According to r²SCAN, LuCoH3 [Cmcm] has a net magnetic moment of 0.00 μB/formula unit. At the r²SCAN level, SrMo2O7 [R-3m] shows a net magnetic moment of 0.00 μB/formula unit. At the r²SCAN level, PdIn [P2_13] shows a net magnetic moment of 0.00 μB/formula unit. At the r²SCAN level, SrCaS2 [P4/mmm] shows a net magnetic moment of 0.00 μB/formula unit. According to r²SCAN, V6W5Mn [Immm] has a net magnetic moment of 0.00 μB/formula unit. At the r2SCAN+rVV10 level, LaAuSb2 [P4/nmm] shows a net magnetic moment of 0.00 μB/formula unit. At the MS2 level, Sr2NiTeO6 [I4/m] (remark: not the ground state) shows a net magnetic moment of 2.0 μB/formula unit. At the r2SCAN+D4 level, C4S6 [P-1] shows a net magnetic moment of 0.00 μB/formula unit.